First-principles data

harmonic phonons (r²SCAN+U, with PBEsol+U's Born charges) run on Li2Co3O6 [C2/m, #12], element: Li finished: lowest optical phonon frequency at Γ from r2SCAN+U (negative if imaginary) = 213 1/cm, highest zone-centre mode frequency from r²SCAN+U, neglecting LO–TO splitting = 628 1/cm, lowest phonon frequency at cell-doubling wave vectors (r2SCAN+U, negative if imaginary) = 64 1/cm, imaginary soft-mode frequency from r2SCAN with a Hubbard U correction (most negative value, 0 if none) = 0 1/cm, phonon ω_max (r2SCAN+U) = 684 1/cm, average phonon frequency (r2SCAN+U) = 431 1/cm
harmonic phonons (r²SCAN+U, with PBEsol+U's Born charges) run on ZnFe6O7 [R-3, #148] finished: lowest optical phonon frequency at Γ from r2SCAN+U (negative if imaginary) = 147 1/cm, highest zone-centre mode frequency from r²SCAN+U, neglecting LO–TO splitting = 480 1/cm, lowest phonon frequency at cell-doubling wave vectors (r2SCAN+U, negative if imaginary) = 99 1/cm, imaginary soft-mode frequency from r2SCAN with a Hubbard U correction (most negative value, 0 if none) = 0 1/cm, phonon ω_max (r2SCAN+U) = 549 1/cm, average phonon frequency (r2SCAN+U) = 286 1/cm